| Formula | Symmetry | Theory | Bulk modulus [GPa] |
|---|---|---|---|
| Ba2IrPdGe | No. 129 | r²SCAN | 44 |
| ordered Hf0.5Ti0.5Te2 | No. 10 | r²SCAN+rVV10 | 29 |
| Cs2KRhF6 | No. 225 | r²SCAN | 41 |
| Sr2LaAu6 | No. 191 | r²SCAN | 67 |